Cu2TiTe3 in C2/m
functional: r²SCAN+rVV10
unit-cell volume (Z = 4): 555.4 Å³

tetragonal Pt2CoAl4 in P4/mmm, No. 123
functional: HISS
unit-cell volume (7 atoms): 104.2 Å³
volume per atom: 14.89 Å³